At the DFT (PBEsol) level, rhombohedral Sc$_{4}$AlN$_{5}$ (No. 166) shows a unit cell volume (hexagonal axes) of 317.1 Å³, a number of formula units Z of 3 and a volume per atom of 10.57 Å³.
At the MACE-MPA-0 (machine-learned potential) level, monoclinic K$_{2}$VNbO$_{6}$ (No. 6) (remark: doubtful) shows a volume of the unit cell of 151.0 Å³ and a number of formula units Z of 1.
According to r2SCAN meta-GGA, cubic CrCu$_{3}$ (No. 221) (remark: not the ground state) has a cell volume of 50.16 Å³ and a number of formula units Z of 1.
According to r2SCAN meta-GGA, orthorhombic Co$_{5}$Al$_{6}$ (No. 71) has a cell volume V of 266.8 Å³ and a number of formula units Z of 2.
At the MACE-MPA-0 (machine-learned potential) level, tetragonal AuAlSe$_{2}$ (No. 122) shows a conventional cell volume of 398.7 Å³, a number of formula units Z of 4 and a volume per atom of 24.92 Å³.
At the r2SCAN meta-GGA level, orthorhombic Mg$_{2}$NbN$_{3}$ (No. 71) shows a cell volume (Z = 2) of 123.7 Å³.
According to EAM (force field), C14 TaCo$_{2}$ (No. 194) has a cell volume (12 atoms) of 156.2 Å³ and a volume per atom of 13.01 Å³.
At the DFT (PBE) level, orthorhombic Ho$_{2}$Fe$_{4}$Si$_{5}$ (No. 72) shows a volume of the unit cell of 630.1 Å³ and a number of atoms in the cell of 44.
According to PET-OMat-S (machine-learned potential), orthorhombic CoNiAl$_{2}$ (No. 26) has a unit cell volume (Z = 2) of 97.39 Å³.
At the r2SCAN meta-GGA level, YF3 (Pmmn) shows a conventional cell volume (8 atoms) of 92.73 Å³ and a volume per atom of 11.59 Å³.
At the r2SCAN meta-GGA level, cubic SrAuN (No. 216) shows a unit-cell volume of 227.6 Å³ and a number of atoms in the cell of 12.
According to AM05, cubic NiPt$_{3}$Si$_{8}$ (No. 221) has a unit cell volume (12 atoms) of 181.5 Å³ and a volume per atom of 15.12 Å³.
According to r2SCAN meta-GGA, rhombohedral SbAlO$_{3}$ (No. 160) has a unit-cell volume (hexagonal axes) of 171.2 Å³ and a number of atoms in the cell of 15.
According to r2SCAN+rVV10, ScTi2Te4 (C2/m) has a unit cell volume (14 atoms) of 366.7 Å³.
According to CHGNet 0.3.0 (machine-learned potential), MnAl$_{2}$O$_{4}$ spinel (No. 227) has a volume of the unit cell of 572.2 Å³ and a number of atoms in the cell of 56.
At the r2SCAN+rVV10 level, rhombohedral RbNbBr$_{3}$Cl$_{3}$ (No. 160) shows a unit cell volume (hexagonal axes) of 790.8 Å³ and a number of atoms in the cell of 24.
At the r2SCAN meta-GGA level, monoclinic Sn$_{2}$Ge$_{3}$Se$_{2}$TeS$_{2}$ (No. 8) shows a volume of the conventional unit cell of 511.8 Å³ and a number of formula units Z of 2.
According to r2SCAN+U, ZnMn2F6 (P42/mnm) has a unit cell volume of 227.2 Å³ and a number of atoms in the cell of 18.
At the r2SCAN+rVV10 level, trigonal LiCaAlF$_{6}$ (No. 163) shows a unit-cell volume of 205.2 Å³ and a number of formula units Z of 2.
At the PBE+rVV10L level, tetragonal P$_{4}$As (No. 139) shows a unit cell volume of 176.4 Å³ and a number of formula units Z of 2.
According to DFT (PBEsol), BaPdGa (P4/nmm) has a conventional cell volume of 161.3 Å³, a number of formula units Z of 2 and a volume per atom of 26.88 Å³.
At the DFT (PBEsol) level, TiCuAl6 (Fm-3m) shows a cell volume of 483.1 Å³, a number of atoms in the cell of 32 and a volume per atom of 15.10 Å³.
According to DFT (PBEsol), FeCrSi2 (P21) has a unit cell volume (Z = 2) of 89.97 Å³.
At the DFT (PBE) level, hexagonal TiNbN$_{2}$ (No. 187) shows a volume of the conventional unit cell of 41.68 Å³ and a number of atoms in the cell of 4.